Calculated properties

r2SCAN+rVV10 run on a-Hf₀.₈₈Mg₀.₁₂O₁.₈₈ (remark: a learned potential made the glass) finished: Cahill-Pohl minimum thermal conductivity at 300 K = 0.92 W m⁻¹ K⁻¹, Cahill-Pohl minimum thermal conductivity at high temperature = 1.0 W m⁻¹ K⁻¹, longitudinal sound velocity v_l = 4.82 km/s, shear-wave velocity V_S = 2.49 km/s
r²SCAN run on Fe₇Co (Im3̄m, #229), neutral Fe monovacancy (V(Fe)), 6b site (0, 0.5, 0.5), under Fe-rich conditions finished: E_f = 1.86 eV